Computed values

compound & symmetry & system & measured & functional & result \\
\hline
Ga4As3Bi & P-43m & - & - & GAM & lowest optical-branch frequency at the BZ center (negative for an imaginary mode) 59.99 cm-1 \\
C₅H₁₀CdN₄O₄S₂ & P2₁2₁2₁ & under an applied pressure of 4 GPa & - & r²SCAN+D3(BJ) & lowest optical-branch frequency at the BZ center (negative for an imaginary mode) 39.91 cm-1 \\
Fr₂RbBiH₂F₄ & I4/mmm & - & - & PBEsol & lowest optical-branch frequency at the BZ center (negative for an imaginary mode) -149.9 cm-1; ⟨ε_∞⟩ 3.157; mean long-wavelength refractive index 1.777; optical anisotropy Δn (n_e − n_o) 0.243 \\
HfPdZn4 & P4/mmm & - & - & PET-MAD-S 1.6 (machine-learned potential) & lowest optical-branch frequency at the BZ center (negative for an imaginary mode) 75.98 cm-1 \\
FeCo₂PtN & P4/mmm & - & - & HSE06 & lowest optical-branch frequency at the BZ center (negative for an imaginary mode) 134.7 cm-1 \\
AgHg₂BSe₄ & I4̄ & - & - & LDA & lowest optical-branch frequency at the BZ center (negative for an imaginary mode) 18.00 cm-1 \\
Rb2CsKAg4S4 & C2/m & +2% biaxial strain in the (100) plane & - & HSE06 & lowest optical-branch frequency at the BZ center (negative for an imaginary mode) 44.11 cm-1 \\
hexagonal Y₂O₃ & P3̄m1 & under an applied pressure of 8 GPa & Y2O3 (Ia-3) at ambient pressure: electronic permittivity 3.7 (square of refractive index), refractive index 1.92 (mean index) & PBEsol & lowest optical-branch frequency at the BZ center (negative for an imaginary mode) 151.0 cm-1; ⟨ε_∞⟩ 4.545; mean long-wavelength refractive index 2.132; optical anisotropy Δn (n_e − n_o) -0.036 \\
ScAlO₃ & Pmc2₁ & - & - & PBEsol & lowest optical-branch frequency at the BZ center (negative for an imaginary mode) 124.7 cm-1; ⟨ε_∞⟩ 4.329; isotropic average of the lattice thermal conductivity tensor at 300 K 4.740 W m-1 K-1; mean κ_lat of the monoisotopic crystal at T = 300 K 4.742 W m-1 K-1; mean long-wavelength refractive index 2.081 \\
Ti₂GaN & R3̄m & - & - & PBEsol & lowest optical-branch frequency at the BZ center (negative for an imaginary mode) 133.1 cm-1; ab-plane electron-phonon resistivity at 300 K 21.88 μΩ·cm; e-ph resistivity at 300 K (I ∥ c) 21.49 μΩ·cm; dimensionless electron–phonon coupling λ_el-ph 0.277; average distance an electron travels between collisions at 300 K 8.484 nm \\
lithium niobate-type MgTiO₃ & - & [0001] axis strained uniaxially by -1% & unstrained MgTiO3 (R-3): thermal conductivity 6.7 W/(m K) (ceramic, 298 K, 1.7% porosity) & r2SCAN & lowest optical-branch frequency at the BZ center (negative for an imaginary mode) 254.5 cm-1; isotropic average of the lattice thermal conductivity tensor at 300 K 13.48 W m-1 K-1; phonon thermal conductivity perpendicular to the c-axis at 300 K 13.55 W m-1 K-1; lattice thermal conductivity in the c direction at 300 K 13.33 W m-1 K-1; mean κ_lat of the monoisotopic crystal at T = 300 K 13.65 W m-1 K-1 \\
Ti₃MoSi₂ & P3̄m1 & - & - & PET-OMat-S (machine-learned potential) & lowest optical-branch frequency at the BZ center (negative for an imaginary mode) 151.2 cm-1 \\
ScBr₃ & Pm3̄m & - & - & LDA & lowest optical-branch frequency at the BZ center (negative for an imaginary mode) 44.37 cm-1; ⟨ε_∞⟩ 4.638; mean long-wavelength refractive index 2.154; optical anisotropy Δn (n_e − n_o) 0.000 \\
AgInSe2 & P3m1 & - & - & PBEsol & lowest optical-branch frequency at the BZ center (negative for an imaginary mode) 26.40 cm-1 \\
MgTe & R3̄m & biaxial ε_∥ = +1%, (0001) plane & - & MACE-MPA-0+D3(BJ) (machine-learned potential) & lowest optical-branch frequency at the BZ center (negative for an imaginary mode) 61.94 cm-1 \\
SrNiRuGe2 & I-4m2 & -1.5% biaxial strain in the (001) plane & - & r2SCAN & lowest optical-branch frequency at the BZ center (negative for an imaginary mode) 129.6 cm-1 \\
HfV2Rh9 & P-3m1 & -0.8% biaxial strain in the (0001) plane & - & r2SCAN & lowest optical-branch frequency at the BZ center (negative for an imaginary mode) 91.26 cm-1 \\
K2S2O5 & P21/m & - & - & SOGGA & lowest optical-branch frequency at the BZ center (negative for an imaginary mode) 54.69 cm-1 \\
C₂H₄N₄ & P2₁/c & under an applied pressure of 1 GPa & - & r²SCAN+D3(BJ) & lowest optical-branch frequency at the BZ center (negative for an imaginary mode) 39.61 cm-1 \\
Cd₃Zn₂Se₂Te₃ & Imm2 & biaxial ε_∥ = +2%, (010) plane & - & PBEsol & lowest optical-branch frequency at the BZ center (negative for an imaginary mode) 29.63 cm-1 \\
SrAl₂PtPb & I4mm & - & - & r2SCAN & lowest optical-branch frequency at the BZ center (negative for an imaginary mode) 62.34 cm-1 \\
LaCu₂Ag₃ & P6/mmm & - & - & SevenNet-l3i5 (machine-learned potential) & lowest optical-branch frequency at the BZ center (negative for an imaginary mode) 28.58 cm-1 \\
AuBO₂ & C2/c & - & - & HSE06+D3 & lowest optical-branch frequency at the BZ center (negative for an imaginary mode) 89.45 cm-1 \\
ScGa₄N₅ & I4̄m2 & - & - & PBEsol & lowest optical-branch frequency at the BZ center (negative for an imaginary mode) 103.3 cm-1; isotropic average of the lattice thermal conductivity tensor at 300 K 67.15 W m-1 K-1; phonon thermal conductivity perpendicular to the c-axis at 300 K 83.08 W m-1 K-1; mean κ_lat of the monoisotopic crystal at T = 300 K 73.46 W m-1 K-1 \\
BaCa2Zn & P4/mmm & - & - & PBEsol & lowest optical-branch frequency at the BZ center (negative for an imaginary mode) 40.64 cm-1 \\
Hf₂SnN & R3̄m & cell parameters taken from Ti₂SnN & - & PBEsol & lowest optical-branch frequency at the BZ center (negative for an imaginary mode) 121.9 cm-1 \\
Sc₄Co & I4/m & biaxial ε_∥ = +0.5%, (100) plane & - & r2SCAN & lowest optical-branch frequency at the BZ center (negative for an imaginary mode) 91.53 cm-1 \\
BiSeBr & P21/m & +2.25% shear strain between [010] and [100] & - & r²SCAN+D3(BJ) & lowest optical-branch frequency at the BZ center (negative for an imaginary mode) 29.31 cm-1 \\
Cs₄Mg₂Zn₂As₃P & Fmm2 & - & - & PET-MAD-S 1.6 (machine-learned potential) & lowest optical-branch frequency at the BZ center (negative for an imaginary mode) 57.70 cm-1 \\
BiCuO4 & Cmmm & +1% biaxial strain in the (001) plane & - & HSE06 & lowest optical-branch frequency at the BZ center (negative for an imaginary mode) -451.2 cm-1 \\
ZrSi2C3 & Imm2 & +3% uniaxial strain along [010], other dimensions held & - & PBEsol & lowest optical-branch frequency at the BZ center (negative for an imaginary mode) 168.6 cm-1 \\
YNiP₂ & I4̄m2 & - & - & HSE06 & lowest optical-branch frequency at the BZ center (negative for an imaginary mode) 174.8 cm-1 \\